DFT results

Hf4CoGa3 [Pmm2] was studied in r²SCAN, where its energy above hull equals 71 meV/atom, its cohesive energy equals 5.32 eV/atom, its states at Fermi level equals 0.53 per eV per atom, its unenhanced Sommerfeld coefficient equals 10.00 mJ/(mol K²), its density equals 11.38 g/cm³ and its formation energy with spin-orbit coupling equals -0.488 eV/atom. Within PET-OMAD-S (machine-learned potential), CaPbF4 [P4/mmm] is found to have a mean linear thermal expansion coefficient at 300 K of 23.89 10⁻⁶/K, a mean Grüneisen parameter at 300 K of 2.188, a heat capacity at constant pressure at 300 K of 144.12 J/(mol K) and an entropy at 298.15 K of 181.86 J/(mol K). Within PBEsol+DMFT, iron platinum selenide (FePtSe4) [P2_1/c, no. 14] is found to have an electronic heat capacity coefficient γ of 13.944 mJ/(mol K²). Within r²SCAN+rVV10, C6H6CuN2O4 [C2/c] is found to have a vibrational entropy (50 K) of 21 J/(mol K), a vibrational entropy (100 K) of 72 J/(mol K), a vibrational entropy (200 K) of 165 J/(mol K), a vibrational entropy (298 K) of 241 J/(mol K), a vibrational entropy (600 K) of 424 J/(mol K) and a vibrational entropy (1000 K) of 602 J/(mol K). Within PBEsol+DMFT, the In-Ta-Ni compound InTaNi2 [P4/mmm, no. 123] is found to have an electronic heat capacity coefficient γ of 6.560 mJ/(mol K²). Within PET-OMat, harmonic, at constant volume, on a structure that the potential relaxed and DFT didn't, copper iridium oxide (Cu4IrO4) [Immm, no. 71] is found to have a harmonic heat capacity at 298 K by a learned potential of 180.0 J/(mol K). the Ti-Tl compound Ti2Tl [I4/mmm, no. 139] was studied in PBEsol+DMFT, where its electronic heat capacity coefficient γ equals 7.284 mJ/(mol K²). Within GGA-PBEsol, the La-Cu-Sn compound LaCuSn [F-43m, no. 216] is found to have a lowest optical phonon at the zone centre (negative if imaginary) of 136.0 cm⁻¹, a mean linear thermal expansion coefficient at 300 K of 12.32 10⁻⁶/K, a mean Grüneisen parameter at 300 K of 1.645, a heat capacity at constant pressure at 300 K of 74.37 J/(mol K) and an entropy at 298.15 K of 121.83 J/(mol K). Within r²SCAN, potassium titanium sulfide (KTi5S8) [C2/m, no. 12] is found to have an energy above hull of 2 meV/atom, a cohesive energy of 5.08 eV/atom, a states at Fermi level of 0.35 per eV per atom, an unenhanced Sommerfeld coefficient of 11.5 mJ/(mol K²) and a density of 3.36 g/cm³. K2ScV3F12 [R-3m] was studied in r²SCAN+U, where its energy above hull equals 35 meV/atom, its states at Fermi level equals 0.14 per eV per atom, its unenhanced Sommerfeld coefficient equals 5.9 mJ/(mol K²) and its density equals 2.87 g/cm³. Within r²SCAN, Ni7Pd [Fm-3m] is found to have an energy above hull of 41 meV/atom, a cohesive energy of 4.55 eV/atom, a states at Fermi level of 1.27 per eV per atom, an unenhanced Sommerfeld coefficient of 23.92 mJ/(mol K²) and a density of 9.60 g/cm³. the Mg-Fe-Pt compound Mg3FePt4 [P4/mmm, no. 123] was studied in r²SCAN, where its energy above hull equals 19 meV/atom, its cohesive energy equals 4.82 eV/atom, its states at Fermi level equals 0.30 per eV per atom, its unenhanced Sommerfeld coefficient equals 5.68 mJ/(mol K²), its density equals 12.44 g/cm³ and its formation energy with spin-orbit coupling equals -0.719 eV/atom. Within GGA-PBEsol, ordered InP0.25As0.75 [I-42m, no. 121] is found to have a lowest optical phonon at the zone centre (negative if imaginary) of 52.03 cm⁻¹, a mean linear thermal expansion coefficient at 300 K of 4.439 10⁻⁶/K, a mean Grüneisen parameter at 300 K of 0.545, a heat capacity at constant pressure at 300 K of 47.12 J/(mol K) and an entropy at 298.15 K of 75.30 J/(mol K). La2Co2ZnCd [P-3m1] (on the lattice of La2Pd2ZnCd) was studied in PBEsol+DMFT, where its electronic heat capacity coefficient γ equals 31.752 mJ/(mol K²). Cu3VTeS3 [R3m, no. 160] was studied in r²SCAN, where its isochoric heat capacity (50 K) equals 48.8 J/(mol K), its isochoric heat capacity (100 K) equals 105.6 J/(mol K), its isochoric heat capacity (200 K) equals 160.8 J/(mol K), its isochoric heat capacity (298 K) equals 179.2 J/(mol K), its isochoric heat capacity (600 K) equals 194.4 J/(mol K) and its isochoric heat capacity (1000 K) equals 197.6 J/(mol K). Within r²SCAN+rVV10, the Ba-Ag-Bi compound Ba2AgBi [Fm-3m, no. 225] is found to have a vibrational entropy (50 K) of 60.4 J/(mol K), a vibrational entropy (100 K) of 119.6 J/(mol K), a vibrational entropy (200 K) of 186.0 J/(mol K), a vibrational entropy (298 K) of 225.2 J/(mol K), a vibrational entropy (600 K) of 294.8 J/(mol K) and a vibrational entropy (1000 K) of 345.6 J/(mol K). the Fe-Pt-Cu compound Fe4Pt15Cu [P4/mmm, no. 123] was studied in r²SCAN, where its energy above hull equals 3 meV/atom, its cohesive energy equals 5.65 eV/atom, its states at Fermi level equals 0.78 per eV per atom, its unenhanced Sommerfeld coefficient equals 37.0 mJ/(mol K²), its density equals 18.26 g/cm³ and its formation energy with spin-orbit coupling equals -0.247 eV/atom. Within r²SCAN, magnesium nickel silicide (MgNiSi2) [P2_1/m, no. 11] is found to have an energy above hull of 35 meV/atom, a cohesive energy of 4.23 eV/atom, a states at Fermi level of 0.28 per eV per atom, an unenhanced Sommerfeld coefficient of 2.64 mJ/(mol K²) and a density of 3.92 g/cm³. Within r²SCAN, scandium nickel boride (Sc3Ni7B2) [R-3m, no. 166] is found to have an energy above hull of 7 meV/atom, a cohesive energy of 5.30 eV/atom, a states at Fermi level of 0.60 per eV per atom, an unenhanced Sommerfeld coefficient of 16.8 mJ/(mol K²) and a density of 6.59 g/cm³. the Zr-Cu-Ga compound Zr3Cu4Ga4 [Immm, no. 71] was studied in r²SCAN, where its energy above hull equals 0.0 meV/atom, its cohesive energy equals 4.48 eV/atom, its states at Fermi level equals 0.31 per eV per atom, its unenhanced Sommerfeld coefficient equals 8.0 mJ/(mol K²) and its density equals 7.72 g/cm³. The (11-20) surface plane of titanium bismuth selenide (TiBiSe2) [P-6m2, no. 187] (7.0 Å slab) was studied in PBEsol+DMFT, where its electronic heat capacity coefficient γ equals 5.652 mJ/(mol K²). Within r²SCAN, the Nb-V-Fe compound NbVFe4 [F-43m, no. 216] is found to have an energy above hull of 107 meV/atom, a cohesive energy of 4.94 eV/atom, a states at Fermi level of 0.97 per eV per atom, an unenhanced Sommerfeld coefficient of 13.68 mJ/(mol K²) and a density of 7.81 g/cm³. the Y-Mg-Zn compound YMgZn2 [Fm-3m, no. 225] was studied in r²SCAN, where its energy above hull equals 0.0 meV/atom, its cohesive energy equals 2.55 eV/atom, its states at Fermi level equals 0.31 per eV per atom, its unenhanced Sommerfeld coefficient equals 2.96 mJ/(mol K²) and its density equals 5.18 g/cm³. Within r²SCAN, the Cu-Au-In compound CuAu8In2 [C2/m, no. 12] is found to have an energy above hull of 21 meV/atom, a cohesive energy of 3.37 eV/atom, a states at Fermi level of 0.27 per eV per atom, an unenhanced Sommerfeld coefficient of 7.0 mJ/(mol K²), a density of 15.85 g/cm³ and a formation energy with spin-orbit coupling of -0.095 eV/atom. the Hf-Nb-In compound Hf2NbIn [Cmmm, no. 65] was studied in PBEsol+DMFT, where its electronic heat capacity coefficient γ equals 8.880 mJ/(mol K²). Pd6Sb2As [P-62m] was studied in r²SCAN, where its energy above hull equals 46 meV/atom, its cohesive energy equals 4.00 eV/atom, its states at Fermi level equals 0.63 per eV per atom, its unenhanced Sommerfeld coefficient equals 13.23 mJ/(mol K²), its density equals 10.58 g/cm³ and its formation energy with spin-orbit coupling equals -0.378 eV/atom. Within r²SCAN, the Ni-Pt compound Ni5Pt [Cm, no. 8] is found to have an energy above hull of 77 meV/atom, a cohesive energy of 4.81 eV/atom, a states at Fermi level of 1.18 per eV per atom, an unenhanced Sommerfeld coefficient of 16.62 mJ/(mol K²), a density of 11.74 g/cm³ and a formation energy with spin-orbit coupling of 0.017 eV/atom. Within PBEsol+DMFT, the Mo-Ni-Al compound MoNi2Al [P4/mmm, no. 123] is found to have an electronic heat capacity coefficient γ of 9.996 mJ/(mol K²). barium strontium ruthenium oxide (Ba2SrRuO6) [I4/m, no. 87] (-1.5% (001) biaxial strain, out-of-plane dimension fixed) was studied in PBEsol+DMFT (remark: not the ground state), where its electronic heat capacity coefficient γ equals 66.44 mJ/(mol K²). Within r²SCAN+rVV10, CrAsSe3 [Pnma] is found to have a vibrational entropy (50 K) of 21.0 J/(mol K), a vibrational entropy (100 K) of 61.5 J/(mol K), a vibrational entropy (200 K) of 128.5 J/(mol K), a vibrational entropy (298 K) of 174.0 J/(mol K), a vibrational entropy (600 K) of 258.5 J/(mol K) and a vibrational entropy (1000 K) of 321.5 J/(mol K). Within r²SCAN+rVV10, a-In12Se88 (remark: a learned potential made the glass) is found to have a vibrational entropy at 300 K of 5.35 k_B per atom and a zero-point energy of 23.6 meV/atom. Within PET-MAD, by thermodynamic integration, titanium diantimonide (TiSb2) [I4/mcm, no. 140] is found to have a melting point by a universal potential of 1285 K, a heat of fusion by a universal potential of 72.6 kJ/mol and a change of volume on melting by a universal potential of 14.2 %. Experiment gives it a melting point of 1283 K (incongruent, peritectic, thermal analysis).